Computed values

r2SCAN+rVV10 predicts that hexagonal MoS2(0001) covered by LaSeF(0001) has a work of separation (WoS) of 0.211 J/m^2, a closest atomic contact across the interface of 2.80 Å and an interface dipole barrier of -0.217 eV. r²SCAN gives hexagonal Mg4IrPtSn2 [P-6m2, hexagonal] a density of states at the Fermi energy including spin-orbit interaction of 0.16 per eV per atom. r²SCAN gives tetragonal AcNpN2F [P4/nmm, tetragonal] a Np-projected spin moment magnitude from a calculation with spin-orbit coupling of 2.26 μ_B and a total spin moment (SOC included) of 2.76 μB per formula unit. r²SCAN gives rhombohedral Sr2EuV2O8 [R-3m, rhombohedral] an average Bader charge of Sr of 1.65 e, an average Bader charge of Eu of 1.75 e, an average Bader charge of V of 2.22 e and an average Bader charge of O of -1.19 e. mBJ predicts that PbSiO3 [Pm-3m] (-1.5% biaxial strain in the (001) plane) has a theoretical Eg (direct) of 4.089 eV. r²SCAN gives BaAl2O4 [Pnma] an average QTAIM atomic volume of Ba of 19.8 Å³, an average QTAIM atomic volume of Al of 3.6 Å³ and an average QTAIM atomic volume of O of 13.8 Å³. AM05 predicts that trigonal CdHgZn2Se4 [P3m1, trigonal] (P = 2 GPa) has an average volume per atom of 24.8 Å³/atom. optB88-vdW gives rhombohedral BaSrHf2O6 [R3, rhombohedral] (P = 10 GPa) a theoretical bandgap energy of 4.63 eV.